Simulation summary

| formula | space group | theory | result |
|---|---|---|---|
| BaCaTe2 | P63/mmc | WC | volume of the unit cell 289.4 Å³; number of formula units Z 2 |
| Fe2O4Sr | Ima2 | r2SCAN+U | unit cell volume 400.1 Å³; number of formula units Z 4 |
| HLi3O4Te | P2_1/m | r2SCAN+rVV10 | unit cell volume 203.8 Å³; number of formula units Z 2 |
| Si5Ta3 | P4/mmm | r2SCAN | cell volume (8 atoms) 119.4 Å³ |